Computed values

With r2SCAN+rVV10, we obtain for monoclinic silver scandium uranium selenide Ag2Sc2USe6 (space group C2/m, No. 12) a distance to the next valence band of its spin of 0.03 eV.

Calculations on rhombohedral copper aluminum chromium sulfide CuAl2Cr3S8 (space group R3m, No. 160) with r2SCAN yield a distance to the next valence band of its spin of 0.00 eV.

With r2SCAN+rVV10, we obtain for monoclinic scandium titanium telluride Sc2TiTe4 (space group C2/m, No. 12) a distance to the next valence band of its spin of 0.17 eV.

With r2SCAN+U, we obtain for orthorhombic cesium lutetium iron oxide CsLuFeO3 (space group Cmcm, No. 63) a distance to the next valence band of its spin of 0.35 eV.

With r2SCAN+U+rVV10, we obtain for orthorhombic rubidium manganese chloride RbMn2Cl5 (space group Cmcm, No. 63) a distance to the next valence band of its spin of 0.00 eV.

Calculations on rhombohedral potassium lithium cerium iodide KLi2CeI6 (space group R3, No. 146) with r2SCAN+U yield a distance to the next valence band of its spin of 0.45 eV and a distance to the valence top of the other spin of 0.45 eV.

With r2SCAN+U, we obtain for orthorhombic YCrGeO5 (space group Pbam, No. 55) a distance to the next valence band of its spin of 0.00 eV.

Calculations on rhombohedral sodium cerium promethium sulfide Na4Ce3PmS8 (space group R-3m, No. 166) with r2SCAN yield a distance to the next valence band of its spin of 0.00 eV and a distance to the valence top of the other spin of 2.02 eV.

Calculations on tetragonal MgMn(SeO4)2 (space group I-4m2, No. 119) with r2SCAN+U yield a distance to the next valence band of its spin of 0.13 eV.

With r2SCAN+U, we obtain for monoclinic sodium lead manganese fluoride NaPb2MnF11 (space group C2/m, No. 12) a distance to the next valence band of its spin of 0.07 eV.

Calculations on trigonal magnesium platinum plutonium oxide MgPtPuO6 (space group P-31c, No. 163) with r2SCAN yield a distance to the next valence band of its spin of 0.27 eV.

Calculations on tetragonal RbCuPS4 (space group I4/mcm, No. 140) with r2SCAN+rVV10 yield a distance to the next valence band of its spin of 0.00 eV.

With r2SCAN+rVV10, we obtain for triclinic lanthanum cobalt chloride La6CoCl10 (space group P-1, No. 2) a distance to the next valence band of its spin of 0.17 eV.

Calculations on monoclinic strontium gallium tungsten oxide SrGaWO5 (space group C2/c, No. 15) with r2SCAN+U yield a distance to the next valence band of its spin of 0.00 eV.

With r2SCAN, we obtain for rhombohedral yttrium magnesium chromium sulfide YMg2Cr3S8 (space group R-3m, No. 166) a distance to the next valence band of its spin of 0.03 eV.

With r2SCAN, we obtain for tetragonal potassium gadolinium tantalum oxide KGdTa2O7 (space group P4/mmm, No. 123) a distance to the next valence band of its spin of 0.00 eV.

Calculations on BaCuHg2F8 (space group P-1) with r2SCAN yield a distance to the next valence band of its spin of 0.01 eV.

Calculations on Mn2PdCl8 (space group C2/m) with r2SCAN+U+rVV10 yield a distance to the next valence band of its spin of 0.00 eV.

Calculations on monoclinic potassium chromium hafnium sulfide K2CrHf2S6 (space group C2/m, No. 12) with r2SCAN yield a distance to the next valence band of its spin of 1.12 eV.

With r2SCAN+U, we obtain for cubic rubidium nickel tin fluoride Rb2NiSnF6 (space group Fm-3m, No. 225) a distance to the next valence band of its spin of 0.33 eV.